Sr2LuFeO6 (Fm-3m) | r²SCAN+U | hull distance 33 meV atom⁻¹ | mass per unit volume 6.60 g/cm³
Ca2Rh5B2Bi (P4/mbm) | r²SCAN | mean Bader effective charge QB of Ca 1.33 e | mean Bader effective charge QB of Rh -0.52 e | mean Bader effective charge QB of B -0.08 e | mean Bader effective charge QB of Bi 0.11 e
GaIn4Ca5 (P4/mmm) | r²SCAN | shortest Ca–Ga distance 3.20 Å | shortest Ca–In distance 3.31 Å
ZnIr2B (P6_3/mmc) | r²SCAN | Drude plasma energy ħΩ_p 7.43 eV | rms electron group velocity at EF 8.72 ×10⁵ m/s | ρ0 × λ 7.88 ×10⁻¹⁶ Ω m² | lowest free-carrier plasma energy 7.12 eV | maximum plasma energy ħω_p 8.01 eV | figure of merit ρλ along the optimal transport axis 7.15 ×10⁻¹⁶ Ω m²
RuCuAl6 (Fm-3m) | DFT-LDA (remark: without LO-TO splitting) | maximum zone-center phonon frequency (no LO-TO splitting) 397 cm⁻¹
Ga3Nb7 (C2/m) | r²SCAN | ε″ (interband, 0.5 eV) 68 | ε″ (interband, 0.75 eV) 59 | ε″ (interband, 1 eV) 49 | ε″ (interband, 1.25 eV) 42 | ε″ (interband, 1.5 eV) 40 | ε″ (interband, 2 eV) 28
BaCaZn2Si2 (P-3m1) | r²SCAN | ε1 at 633 nm 6.2 | imaginary part of the relative permittivity at 633 nm 16
Pd (Fm-3m), W substituting for Pd, 1 in 27 | AM05 (remark: doubtful: it includes the strain energy of another functional's geometry) | ΔE_sub -1.47 eV